Computed values

Within DFT (r2SCAN), BaPdAsO6 (P312, #149) is found to have an energy above the hull (EAH) of 111 meV per atom, an E_coh of 4.33 eV per atom, an electronic DOS g(E_F) of 0.25 per eV per atom, a band-structure Sommerfeld coefficient γ_band of 5.22 mJ/(mol K²) and a volumetric mass density of 5.32 g/cm³.
PtZn5 (P-62m, #189) was studied in DFT (r2SCAN), where its energy above the hull (EAH) equals 31 meV per atom, its E_coh equals 2.47 eV per atom, its electronic DOS g(E_F) equals 0.24 per eV per atom, its band-structure Sommerfeld coefficient γ_band equals 3.42 mJ/(mol K²), its volumetric mass density equals 10.34 g/cm³ and its E_form (SOC) equals -0.282 eV per atom.
PtNi2Ga (I-4m2, #119) was studied in PBEsol+DMFT, where its Sommerfeld parameter γ equals 15.180 mJ/(mol K²).
Within DFT (r2SCAN), V2W3Cr2 (R-3m) is found to have an energy above the hull (EAH) of 94 meV per atom, an E_coh of 5.72 eV per atom, an electronic DOS g(E_F) of 0.41 per eV per atom, a band-structure Sommerfeld coefficient γ_band of 6.79 mJ/(mol K²), a volumetric mass density of 12.85 g/cm³ and an E_form (SOC) of 0.039 eV per atom.
Within DFT (r2SCAN), AgScV2O7 (C2) is found to have a constant-volume heat capacity at 50 K of 47 J/(mol K), a constant-volume heat capacity at 100 K of 100 J/(mol K), a constant-volume heat capacity at 200 K of 169 J/(mol K), a constant-volume heat capacity at 298 K of 206 J/(mol K), a constant-volume heat capacity at 600 K of 251 J/(mol K) and a constant-volume heat capacity at 1000 K of 265 J/(mol K).
Within PBEsol+DMFT, ZrPdIn2(001) surface (Cmcm, #63) (3.5-Å-thick slab) is found to have a Sommerfeld parameter γ of 17.292 mJ/(mol K²).
Rh4Zn3Ge (P4/mmm, #123) (element: Zn) was studied in PBEsol, harmonic, at constant volume, where its harmonic lattice specific heat at 298 K computed with the PBEsol functional equals 187.2 J/(mol K).
ScRhB4 (Cmmm, #65) was studied in DFT (r2SCAN), where its energy above the hull (EAH) equals 8 meV per atom, its E_coh equals 6.36 eV per atom, its electronic DOS g(E_F) equals 0.19 per eV per atom, its band-structure Sommerfeld coefficient γ_band equals 2.64 mJ/(mol K²) and its volumetric mass density equals 5.60 g/cm³.
Within r²SCAN+rVV10, Tl3CrSb3S8 (R-3m, #166) is found to have an energy above the hull (EAH) of 73 meV per atom, an E_coh of 3.36 eV per atom, an electronic DOS g(E_F) of 0.33 per eV per atom, a band-structure Sommerfeld coefficient γ_band of 11.9 mJ/(mol K²), a volumetric mass density of 5.65 g/cm³ and an E_form (SOC) of -0.410 eV per atom.
Within r²SCAN+rVV10, Cd3BeTe4 (P-43m) is found to have a constant-volume heat capacity at 50 K of 92.0 J/(mol K), a constant-volume heat capacity at 100 K of 145.6 J/(mol K), a constant-volume heat capacity at 200 K of 178.4 J/(mol K), a constant-volume heat capacity at 298 K of 188.8 J/(mol K), a constant-volume heat capacity at 600 K of 196.8 J/(mol K) and a constant-volume heat capacity at 1000 K of 198.4 J/(mol K).
Within DFT (r2SCAN), AgMgAsO4 (I-4, #82) is found to have a constant-volume heat capacity at 50 K of 36.4 J/(mol K), a constant-volume heat capacity at 100 K of 66.5 J/(mol K), a constant-volume heat capacity at 200 K of 107.1 J/(mol K), a constant-volume heat capacity at 298 K of 130.9 J/(mol K), a constant-volume heat capacity at 600 K of 159.6 J/(mol K) and a constant-volume heat capacity at 1000 K of 168.7 J/(mol K).
Within DFT (r2SCAN), Na4Pu3VS8 (R-3m, #166) is found to have an energy above the hull (EAH) of 22 meV per atom, an E_coh of 4.41 eV per atom, an electronic DOS g(E_F) of 0.65 per eV per atom, a band-structure Sommerfeld coefficient γ_band of 24.6 mJ/(mol K²), a volumetric mass density of 5.25 g/cm³ and an E_form (SOC) of -1.758 eV per atom.
Within DFT (r2SCAN), HfRu5Al4 (P4/mmm, #123) is found to have an energy above the hull (EAH) of 31 meV per atom, an E_coh of 5.94 eV per atom, an electronic DOS g(E_F) of 0.70 per eV per atom, a band-structure Sommerfeld coefficient γ_band of 16.4 mJ/(mol K²), a volumetric mass density of 9.37 g/cm³ and an E_form (SOC) of -0.721 eV per atom.
Within DFT (r2SCAN), TiMoNi6 (Pmm2, #25) is found to have an energy above the hull (EAH) of 18 meV per atom, an E_coh of 5.02 eV per atom, an electronic DOS g(E_F) of 0.76 per eV per atom, a band-structure Sommerfeld coefficient γ_band of 14.24 mJ/(mol K²) and a volumetric mass density of 8.96 g/cm³.
MgZr4C2Bi (P-6m2, #187) was studied in DFT (r2SCAN), where its energy above the hull (EAH) equals 78 meV per atom, its E_coh equals 5.89 eV per atom, its electronic DOS g(E_F) equals 0.52 per eV per atom, its band-structure Sommerfeld coefficient γ_band equals 9.84 mJ/(mol K²), its volumetric mass density equals 6.79 g/cm³ and its E_form (SOC) equals -0.632 eV per atom.
NiCu2Zn (P4/mmm, #123) was studied in DFT (r2SCAN), where its constant-volume heat capacity at 50 K equals 20.8 J/(mol K), its constant-volume heat capacity at 100 K equals 59.6 J/(mol K), its constant-volume heat capacity at 200 K equals 86.4 J/(mol K), its constant-volume heat capacity at 298 K equals 93.6 J/(mol K), its constant-volume heat capacity at 600 K equals 98.0 J/(mol K) and its constant-volume heat capacity at 1000 K equals 99.2 J/(mol K).
LiMgPtSn (F-43m) was studied in PET-OMAD-S (machine-learned potential), where its softest optical mode frequency at q = 0 (negative if unstable) equals 118.2 cm^-1, its average linear CTE at 300 K equals 16.23 ×10⁻⁶ K⁻¹, its Grüneisen constant γ at 300 K equals 1.911, its C_p at 300 K equals 94.12 J/(mol K) and its S(298.15 K) equals 131.76 J/(mol K).
SrAl4 (I4/mmm, #139) was studied in DFT (r2SCAN), where its constant-volume heat capacity at 50 K equals 27.5 J/(mol K), its constant-volume heat capacity at 100 K equals 66.0 J/(mol K), its constant-volume heat capacity at 200 K equals 102.0 J/(mol K), its constant-volume heat capacity at 298 K equals 113.5 J/(mol K), its constant-volume heat capacity at 600 K equals 121.5 J/(mol K) and its constant-volume heat capacity at 1000 K equals 123.5 J/(mol K).
Within DFT (r2SCAN), Y2MgAl (P4/mmm, #123) is found to have an energy above the hull (EAH) of 18 meV per atom, an E_coh of 3.69 eV per atom, an electronic DOS g(E_F) of 0.63 per eV per atom, a band-structure Sommerfeld coefficient γ_band of 5.96 mJ/(mol K²) and a volumetric mass density of 3.78 g/cm³.
Within DFT (r2SCAN), Y2MgRh5Ge2 (P4/mbm, #127) is found to have an energy above the hull (EAH) of 36 meV per atom, an E_coh of 5.30 eV per atom, an electronic DOS g(E_F) of 0.27 per eV per atom, a band-structure Sommerfeld coefficient γ_band of 6.4 mJ/(mol K²) and a volumetric mass density of 8.41 g/cm³.
Within DFT (r2SCAN), AuGa2 with 3 of 7 Au atoms replaced by Pd is found to have a volume change on formation from the elements of -0.335 %, an enthalpy of formation from the elements of -0.323 eV/atom and an E(compound) − E(competing phases) of 0.0036 eV/atom.
Within PBEsol+DMFT, TiAg2Ga (P4/mmm, #123) is found to have a Sommerfeld parameter γ of 13.716 mJ/(mol K²).
MgRh2CoC (P4/mmm, #123) was studied in PBEsol+DMFT, where its Sommerfeld parameter γ equals 27.060 mJ/(mol K²).
Within DFT (r2SCAN), Mn3Ir (P4/mmm) is found to have an energy above the hull (EAH) of 0.0 meV per atom, an E_coh of 4.57 eV per atom, an electronic DOS g(E_F) of 0.37 per eV per atom, a band-structure Sommerfeld coefficient γ_band of 3.52 mJ/(mol K²), a volumetric mass density of 10.67 g/cm³ and an E_form (SOC) of -0.359 eV per atom. As measured, Mn3Ir (L12 (AuCu3 type), Pm-3m) has a density of 11070 kg/m³.